Calculations on the (103) surface of La3CBi (Pnma) with r2SCAN yield a work function of 2.84 eV. With r²SCAN+D3(BJ), we obtain for a nanosheet of Sb2S2Te (R-3m, #166) (1 ML) a cleavage energy of 0.32 J/m².